Calculated properties

With mTASK, we obtain for BeCd2SSe2 (P3m1) a mean electron mass of 0.22 electron masses.
With r²SCAN, we obtain for CoVSc (Imma, orthorhombic) a density of 5.81 g/cm³.